r2SCAN+U run on monoclinic Sc2GaTiO5 in #12 finished: magnetic moment = 0.0 μB/atom
r2SCAN+rVV10 run on rhombohedral C15H24CrN3 in #146 finished: E above hull = 296 meV atom⁻¹, atomisation energy per atom = 4.36 eV per atom, crystallographic density Dx = 1.34 g/cm3
r2SCAN+SOC run on monoclinic AuTeI in #14, electrons as charge carriers (remark: The undoped crystal's own electrons and holes change the coefficient by 10 μV/K or more up to 10¹⁹ per cm³ at 900 K, and the second set's often at heavier doping and lower temperature too. Those values hang on the gap, and on giving electrons and holes the same relaxation time. r2SCAN usually makes a gap too narrow. HSE06 gives these bands a gap of 1.15 eV) finished: S at carrier concentration 1e+18 cm⁻³ and T = 300 K = -613 μV/K, S at carrier concentration 1e+19 cm⁻³ and T = 300 K = -416 μV/K, S at carrier concentration 1e+20 cm⁻³ and T = 300 K = -230 μV/K, S at carrier concentration 1e+21 cm⁻³ and T = 300 K = -71 μV/K
r2SCAN run on perovskite SrHfS3 in #62, calculated at 300 K finished: third-order anharmonic force in classically sampled thermal configurations as a percent of the harmonic force = 18, percentage contribution of four-phonon processes to the scattering of heat-carrying phonons = 9, coherences' conductivity κC as a percentage of total lattice thermal conductivity = 12
r2SCAN+rVV10 run on CuBrCl4 in C2/c finished: E above hull = 71 meV atom⁻¹, atomisation energy per atom = 2.22 eV per atom, crystallographic density Dx = 2.83 g/cm3
r2SCAN+rVV10 run on tetragonal Sr3Ti2O7(001) with a tetragonal ZrH2(101) overlayer (remark: this method failed a lab check: work of separation) finished: ideal work of separation (W_sep) = 0.98 J/m^2
HSE06 run on orthorhombic Ba3(CO3)Cl4(010) in #62, Cl-terminated, with Ba and O beneath, from the bulk band edges finished: surface EA = 0.1 eV
PBEsol run on orthorhombic HfWB2 in #38 finished: lowest zone-center optical phonon frequency (negative if imaginary) = 165.6 cm^-1, e-ph coupling constant = 0.201, 300 K electron mean free path = 17.38 nm
r2SCANh run on tetragonal ZrSiO4 in #141, structure from r2SCAN relaxation finished: computed min. direct gap = 6.43 eV
r2SCAN run on hexagonal Hf2Mn3Ru in #194 finished: formation energy = -0.3 eV per atom
r2SCAN+rVV10 run on a-Ge13Te87 (remark: a learned potential made the glass) finished: mass density ρm = 5.57 g/cm3
PBEsol+DMFT run on hexagonal Rh3Sn in #194 finished: maximum long-time d-shell magnetic moment in the paramagnetic phase = 0.081 μ_B, highest instantaneous on-site magnetic moment of the d electrons = 1.240 μ_B, quasiparticle mass enhancement 1/Z = 1.177
r2SCAN run on rhombohedral Ag2Ga13 in #166 finished: free-carrier plasma energy without interband screening = 5.40 eV, smallest principal Drude plasma energy ħω_p = 4.19 eV, lowest plasmon frequency = 13.17 eV, plasmonic quality factor −ε1/ε2 at 633 nm = 0.54, absorptance averaged over the solar spectrum in the opaque limit = 25 %, visible light transmittance of a 10 nm film = 10 %
r2SCAN+rVV10 run on trigonal Li2ZnS2(10-12) in #156 finished: surface energy σ = 0.5 J/m^2
r2SCAN run on AgGa0.9Al0.1O2 in R-3m, random alloy finished: V/N = 12 Å3/atom
r2SCAN with HSE06 band edges run on BaMo3O10 in P21/c, N on O's site, site 4e at 0.37 0.12 0.11 finished: emission FWHM at room temperature for electron capture in charge state 0 = 0.68 eV